Computed values

HfZrTiSi4SbSe in Amm2, #38 was studied in r²SCAN, harmonic, at constant volume, where its harmonic heat capacity at 298 K by r2SCAN equals 201.6 J/(mol K). rock-salt PaN was studied in r²SCAN, harmonic, at constant volume, where its harmonic heat capacity at 298 K by r2SCAN equals 42.6 J/(mol K).